| compound | symmetry | theory | result |
|---|---|---|---|
| Mg2AgAu | Fm-3m | r²SCAN | nearest-neighbour Mg–Ag distance 2.84 Å; nearest-neighbour Mg–Au distance 2.84 Å |
| PbCuPuS3 | P21/m | r²SCAN | nearest-neighbour Cu–S distance 2.32 Å; nearest-neighbour Pu–S distance 2.79 Å; nearest-neighbour Pb–S distance 2.87 Å |
| Y3Rh2Ga3 | Cmcm | r²SCAN | nearest-neighbour Rh–Ga distance 2.47 Å; nearest-neighbour Y–Ga distance 3.00 Å |
| ZrV8W3 | P3m1 | r²SCAN | nearest-neighbour spacing d(V–V) 2.44 Å; nearest-neighbour V–W distance 2.81 Å; nearest-neighbour Zr–V distance 2.93 Å |
| Rb2KTlBr4 | P2/m | r2SCAN+rVV10 | nearest-neighbour K–Br distance 3.29 Å; nearest-neighbour Tl–Br distance 3.32 Å; nearest-neighbour Rb–Br distance 3.39 Å |
| K2CdZrO4 | P2/m | r²SCAN | nearest-neighbour Zr–O distance 2.11 Å; nearest-neighbour Cd–O distance 2.30 Å; nearest-neighbour K–O distance 2.62 Å |
| Ba4Y2Cu5FeO14 | Cmmm | r2SCAN+U | nearest-neighbour Fe–O distance 1.82 Å; nearest-neighbour Cu–O distance 1.85 Å; nearest-neighbour Y–O distance 2.39 Å; nearest-neighbour Ba–O distance 2.74 Å |
| LuZnSn2 | P4/nmm | r²SCAN | nearest-neighbour Zn–Sn distance 2.79 Å; nearest-neighbour spacing d(Sn–Sn) 3.03 Å; nearest-neighbour Lu–Sn distance 3.10 Å |